Computed values

Within r2SCAN+SOC, electrons in the conduction band of Sr3Ga2P4 (space group Pnnm) (remark: The undoped crystal's own electrons and holes change the coefficient by 10 μV/K or more up to 10¹⁸ per cm³ at 900 K, and the second set's often at heavier doping and lower temperature too. Those values hang on the gap, and on giving electrons and holes the same relaxation time. r2SCAN usually makes a gap too narrow. HSE06 gives these bands a gap of 1.20 eV) is found to have a Seebeck coefficient at 900 K (doping 1e+18 per cm³) of -392 μV/K, a Seebeck coefficient at 900 K (doping 1e+19 per cm³) of -410 μV/K, a Seebeck coefficient at 900 K (doping 1e+20 per cm³) of -219 μV/K and a Seebeck coefficient at 900 K (doping 1e+21 per cm³) of -43 μV/K.
Within r2SCAN+SOC, electrons in the conduction band of double perovskite Cs2NaScF6 (remark: The electrons are so heavy that they may hop rather than move in bands, which the calculation assumes) is found to have a Seebeck coefficient at 900 K (doping 1e+18 per cm³) of -895 μV/K, a Seebeck coefficient at 900 K (doping 1e+19 per cm³) of -696 μV/K, a Seebeck coefficient at 900 K (doping 1e+20 per cm³) of -498 μV/K and a Seebeck coefficient at 900 K (doping 1e+21 per cm³) of -297 μV/K.
Free holes in ordered SrTe0.8Se0.2 (space group I4/mmm) was studied in HSE06+SOC, where its Seebeck coefficient at 900 K (doping 1e+18 per cm³) equals 592 μV/K, its Seebeck coefficient at 900 K (doping 1e+19 per cm³) equals 395 μV/K, its Seebeck coefficient at 900 K (doping 1e+20 per cm³) equals 208 μV/K and its Seebeck coefficient at 900 K (doping 1e+21 per cm³) equals 76 μV/K.
Within r2SCAN+SOC, electrons in the conduction band of ZnSnO2 (space group C2/m) is found to have a Seebeck coefficient at 900 K (doping 1e+18 per cm³) of -627 μV/K, a Seebeck coefficient at 900 K (doping 1e+19 per cm³) of -429 μV/K, a Seebeck coefficient at 900 K (doping 1e+20 per cm³) of -237 μV/K and a Seebeck coefficient at 900 K (doping 1e+21 per cm³) of -85 μV/K.